With r2SCAN+SOC, we obtain for Cu2B2SeS3 (C2) a S_undoped(900 K) with DOS scattering of -878 μV/K.
With r2SCAN+SOC, we obtain for Ag2CdO4 (I41/a, no. 88) (remark: The undoped crystal's own electrons and holes change the coefficient by 10 μV/K or more up to 10¹⁹ per cm³ at 900 K, and the second set's often at heavier doping and lower temperature too. Those values, of which some even have their sign reversed, hang on the gap, and on giving electrons and holes the same relaxation time. r2SCAN usually makes a gap too narrow. HSE06 gives these bands a gap of 2.15 eV; The holes are so heavy that they may hop rather than move in bands, which the calculation assumes) a S_undoped(600 K) with DOS scattering of -916 μV/K and a S_undoped(900 K) with DOS scattering of -615 μV/K.
With r2SCAN+SOC, we obtain for BiPdSbO6 (P312) (remark: The undoped crystal's own electrons and holes change the coefficient by 10 μV/K or more up to 10¹⁹ per cm³ at 900 K, and the second set's often at heavier doping and lower temperature too. Those values hang on the gap, and on giving electrons and holes the same relaxation time. r2SCAN usually makes a gap too narrow. HSE06 gives these bands a gap of 1.62 eV) a S_undoped(600 K) with DOS scattering of -780 μV/K and a S_undoped(900 K) with DOS scattering of -523 μV/K.
With r2SCAN+SOC, we obtain for CaGaSn (P63/mmc, no. 194) (remark: The undoped crystal's own electrons and holes change the coefficient by 10 μV/K or more up to 10²⁰ per cm³ at 300 K, up to 10²⁰ at 600 K and up to 10²¹ at 900 K, and the second set's often at heavier doping and lower temperature too. Those values, of which some even have their sign reversed, hang on the overlap, and on giving electrons and holes the same relaxation time. r2SCAN can close a real gap. HSE06 gives these bands no gap) a S_undoped(300 K) with DOS scattering of 20 μV/K, a S_undoped(600 K) with DOS scattering of 24 μV/K and a S_undoped(900 K) with DOS scattering of 25 μV/K.